First-principles data

| Crystal | Space group | System | Method | Remark | Result |
|---|---|---|---|---|---|
| In0.4375Al0.5625P/AlAs interface, coherently strained to (001)-oriented GaAs | - | - | HSE06 + SOC | - | hole barrier from the first layer into the second -0.263 eV; theoretical first layer's gap 2.18 eV; theoretical second layer's gap 1.97 eV |
| orthorhombic Sr2Zn2In3 | Cmcm, #63 | - | DFT (r2SCAN) | - | mean Bader charge (Sr) 1.36 e; mean Bader charge (Zn) -0.32 e; mean Bader charge (In) -0.69 e |
| hexagonal Ca7H12Cl2 | P-6, #174 | at 300 K | DFT (r2SCAN) | - | median free path (heat carriers) 26 nm; median speed (heat carriers) 3.4 km/s; median lifetime (heat carriers) 8.4 ps |
| Rb2NaAl6F21 | C2 | Mg on Na's site, in the growth that favours it most | r2SCAN with HSE06 band edges | further charges may be stable; By its imaginary polar vibration the perfect crystal would distort at 0 K, and these numbers are for the undistorted form | formation energy with Fermi level in mid gap -2.00 eV |
| tetragonal Hg2SnSe4 | I-4, #82 | hole-type charge carriers | HSE06 + SOC | - | Seebeck coefficient at 600 K (doping 1e+18 per cm³) 582 μV/K; Seebeck coefficient at 600 K (doping 1e+19 per cm³) 388 μV/K; Seebeck coefficient at 600 K (doping 1e+20 per cm³) 218 μV/K; Seebeck coefficient at 600 K (doping 1e+21 per cm³) 94 μV/K |
| tetragonal Pd2AgAs | P4/mmm, #123 | - | DFT (r2SCAN) | - | field gradient Vzz (Ag) 1.19 ×10²¹ V/m²; field gradient's asymmetry (Ag) 0.00; field gradient Vzz (As) -2.62 ×10²¹ V/m²; field gradient's asymmetry (As) 0.00; quadrupole coupling size (As) 19.7 MHz; highest NQR line (As) 9.85 MHz |
| tetragonal ScCu6Si2 | P4/mmm, #123 | - | DFT (r2SCAN) | - | field gradient Vzz (Sc) 0.45 ×10²¹ V/m²; field gradient's asymmetry (Sc) 0.00; quadrupole coupling size (Sc) 2.42 MHz; highest NQR line (Sc) 0.518 MHz; field gradient Vzz (Si) 1.35 ×10²¹ V/m²; field gradient's asymmetry (Si) 0.00 |
| NdZr3Ta2 | Cmcm | - | DFT (r2SCAN) | - | density 9.32 g/cm³; energy above competing phases 74 meV/atom; states at Fermi level 1.05 per eV per atom |
| cubic Pb3HgS4 | P-43m, #215 | - | LC-ωPBE | - | volume 32.4 Å³/atom |
| tetragonal Sr8Rh3IrO16 | I-4, #82 | - | DFT (r2SCAN) | - | states at the Fermi level 0.33 per eV per atom |
| tetragonal double perovskite Sr2GaSbO6 | - | - | hybrid DFT (HSE06) | - | electronic permittivity 3.79; refractive index 1.95; birefringence 0.008; reflectance below the gap 0.103; electronic polarisability 14.0 Å³ per formula unit |
| chalcopyrite CuGaS2 | I-42d, #122 | - | DFT (r2SCAN) | - | energy to give off solid S 1.25 eV per S atom; mass that the first step gives off as S 21.7 % |
| monoclinic K2UO2F4 | C2/m, #12 | - | hybrid DFT (HSE06) | - | theoretical least direct gap 5.08 eV; theoretical band gap with spin-orbit coupling 4.72 eV; theoretical least direct gap with spin-orbit coupling 4.76 eV |
| monoclinic Li3Fe2(PO4)3 | - | - | r2SCAN+U | - | electron mass (along b) 49 m_e |
| hexagonal Ho2Ni12P7 | P-6, #174 | - | DFT (r2SCAN) | - | volume 12.1 Å³/atom |
| tetragonal BaAgBi(100) slab | P4/nmm, #129 | 5.0 Å film | HISS+SOC | - | surface ionization energy 2.66 eV |